Calculated properties

| crystal | space group | method | result |
|---|---|---|---|
| Cs2MgBe2S4 | C2/m | HSE06 | computed band gap E_g 3.80 eV |
| triclinic CuMg2IrO6 (copper magnesium iridium oxide) | P1 | r²SCAN | energy above the hull (EAH) 46 meV/atom; cohesion energy 4.76 eV atom⁻¹; ρ_calc 6.47 g/cc; E_form (SOC) -1.618 eV atom⁻¹ |
| Rb3Ag3Sb2 | R-3m | r²SCAN | hole effective mass (harmonic mean over directions) 0.704 m0; maximum zone-centre vibrational frequency of the computational cell 196.6 1/cm |
| triclinic Rb2KPaI8 (rubidium potassium protactinium iodide) | P-1 | r²SCAN+rVV10 | ΔE_f -1.35 eV atom⁻¹ |